Q: What does DFT (LDA) give for NaCl-type LiI?
A: The unit cell volume (8 atoms) is 195.7 Å³.

Q: What does rev-vdW-DF2 give for Ti2S3Se (space group P3m1)?
A: The cell volume V is 119.7 Å³, the number of formula units Z is 1 and the volume per atom is 19.96 Å³.

Task: estimate the DFT (PBE) result for In3ScO6 (space group R3).
Answer: unit-cell volume (hexagonal axes) 387.4 Å³ and number of formula units Z 3

Q: What does DFT (LDA) give for orthorhombic CdBe<sub>2</sub>S<sub>2</sub>Se (space group Cmc2<sub>1</sub>)?
A: The volume of the conventional unit cell is 418.8 Å³ and the number of formula units Z is 4.

Task: estimate the PBE+D3(BJ) result for Ga2SbBi (space group P4mm).
Answer: unit cell volume 99.55 Å³, number of atoms in the cell 4 and volume per atom 24.89 Å³

Task: estimate the MACE-MPA-0 (machine-learned potential) result for tetragonal Y<sub>2</sub>HoO<sub>4</sub>I (space group P4/mmm).
Answer: unit cell volume 145.3 Å³, number of formula units Z 1 and volume per atom 18.17 Å³

Q: What does DFT (LDA) give for cubic PdRbCsCl<sub>6</sub> (space group F-43m)?
A: The unit cell volume is 909.6 Å³ and the number of formula units Z is 4.

Task: estimate the DFT (PBE) result for cubic Cu<sub>3</sub>As (space group Pm-3m).
Answer: cell volume V (4 atoms) 53.40 Å³

Task: estimate the DFT (LDA) result for B4P2AsSb (space group Pmm2).
Answer: unit-cell volume (Z = 1) 105.3 Å³

Task: estimate the DFT (PBEsol) result for Mg2Hg4Te5Se (space group Cm).
Answer: volume of the unit cell (Z = 2) 789.6 Å³

Task: estimate the PET-OMat-S (machine-learned potential) result for AlInGaTe2S2 (space group Pm).
Answer: volume of the unit cell (14 atoms) 395.2 Å³ and volume per atom 28.23 Å³

Q: What does PET-OMat-S (machine-learned potential) give for cubic BP?
A: The volume of the conventional unit cell is 93.93 Å³, the number of atoms in the cell is 8 and the volume per atom is 11.74 Å³.

Q: What does optB88-vdW give for LaBrI2 (space group Cmcm)?
A: The unit-cell volume is 604.1 Å³ and the number of formula units Z is 4.

Q: What does DFT (PBEsol) give for orthorhombic HfAg<sub>2</sub>BaSe<sub>4</sub> (space group I222)?
A: The cell volume V is 430.5 Å³ and the number of formula units Z is 2.

Q: What does DFT (r2SCAN) give for orthorhombic RhNiCr (space group Imm2)?
A: The unit cell volume is 74.46 Å³, the number of formula units Z is 2 and the volume per atom is 12.41 Å³.

Q: What does BEEF-vdW give for marcasite-type FeSe2 (space group Pnnm)?
A: The cell volume V is 102.2 Å³ and the number of atoms in the cell is 6.